Sr2Ca2BiSbO [I4mm]
functional: r2SCAN+rVV10 and r2SCAN
largest shear thickness coupling k2: 0.5 %
largest clamped film e31f: 0.14 C/m²
largest harvesting figure: 0.11 GPa

CuGaAlO4 [P4122]
functional: r2SCAN and HSE06
largest shear thickness coupling k2: 0.0 %
largest clamped film e31f: 0.06 C/m²
largest harvesting figure: 0.04 GPa